YHfCu₄ (space group P4/mmm) by DFT-r2SCAN → optical absorption per unit volume of a small spherical particle in water between 400 and 700 nm 14 μm²/μm³, optical absorption per unit volume of a small spherical particle in water between 700 and 1350 nm 5.7 μm²/μm³
Zr₃AuIn₂ (space group P4/mmm) by DFT-r2SCAN → plasma frequency 4.35 eV, RMS Fermi velocity 4.86 ×10⁵ m/s, resistivity–mean free path product (ρλ) 13.4 ×10⁻¹⁶ Ω m², minimum plasma frequency 3.70 eV, ħω_p (max) 4.64 eV, resistivity scaling figure of merit ρλ for the best axis 11.6 ×10⁻¹⁶ Ω m²
cubic RbAu (110)/tetragonal CuGaS₂ (101) by r²SCAN+rVV10 with HSE06 band edges → Ev(film) - Ev(substrate) 0.230 eV, Ec(film) - Ec(substrate) -1.77 eV
TlI-type silver chloride by DFT-r2SCAN → Vzz(Ag) 5.64 ×10²¹ V/m², asymmetry parameter of the electric field gradient at Ag 0.02, Vzz(Cl) -4.99 ×10²¹ V/m², asymmetry parameter of the electric field gradient at Cl 0.18, unsigned quadrupole coupling constant (QCC) of Cl 9.86 MHz, highest-frequency Cl NQR line 4.96 MHz
C₆H₈CoO₄ (space group C2/c) by r²SCAN+rVV10 (remark: without LO-TO splitting) → highest phonon wavenumber at q = 0 (without LO–TO splitting) 3107 1/cm
VMnFeSi (space group F4̄3m) by DFT-r2SCAN → shear modulus G 174 GPa, Young's modulus (Y) 431 GPa, Poisson's ratio 0.24, crystal density 7.25 g/cm3, bulk modulus under hydrostatic loading 279 GPa, universal elastic anisotropy index 0.00
Ba₃Au₂Al₂ (space group Immm) by DFT-r2SCAN → absorptive part of the interband relative permittivity at 3 eV 5.1, absorptive part of the interband relative permittivity at 5 eV 5.3
Ni₂PdTe₂ (space group C2/c) by DFT-r2SCAN → Ni 3d partial density of states at the Fermi level per eV per Ni atom 0.77, Pd 4d partial density of states at the Fermi level per eV per Pd atom 0.40, Te 5s partial density of states at the Fermi level per eV per Te atom 0.038, Te 5p partial density of states at the Fermi level per eV per Te atom 0.47
juangodoyite Na₂Cu(CO₃)₂(102) surface, NaO termination above O, from the bulk band edges by DFT-HSE06 → surface electron affinity 3.54 eV
Gd₃NTe₃ (space group Pnma) by DFT-r2SCAN → crystal density 7.23 g/cm3, signed distance to the hull of all other phases (positive above) 31 meV/atom, crystal binding energy relative to isolated atoms 5.08 eV atom⁻¹
ThRu₄Ge₂ (space group P4₂/mnm) by RPBE → E_ads(N) from RPBE -1.16 eV
MgB₉N (space group R3̄m), mobile electrons by r²SCAN with spin–orbit coupling → Seebeck coefficient S at room temperature and doping concentration 1e+18 cm⁻³ -487 μV/K, Seebeck coefficient S at room temperature and doping concentration 1e+19 cm⁻³ -292 μV/K, Seebeck coefficient S at room temperature and doping concentration 1e+20 cm⁻³ -120 μV/K, Seebeck coefficient S at room temperature and doping concentration 1e+21 cm⁻³ -42 μV/K
hexagonal La2O2S (space group P-3m1) by DFT-r2SCAN → mean La Bader volume 19.6 Å3, mean O Bader volume 15.4 Å3, mean S Bader volume 29.3 Å3
Ca₂InGa₂GeSi₂O₁₂F (space group P2₁/m) by DFT-r2SCAN → volume per atom 11.8 Å^3/atom
AlGa₂PBi₂ (space group I4̄m2) by DFT-PBEsol → E_f 0.01 eV atom⁻¹
Ni₅Pt₆Sn (space group Immm) by DFT-r2SCAN → Js 0.40 T, Fermi-level spin polarization -64 %